MnMo3B4 (space group Pmm2) by r2SCAN → absorption cross section per unit volume of a small sphere in water from 400 to 700 nm 14 μm²/μm³, absorption cross section per unit volume of a small sphere in water from 700 to 1350 nm 4.2 μm²/μm³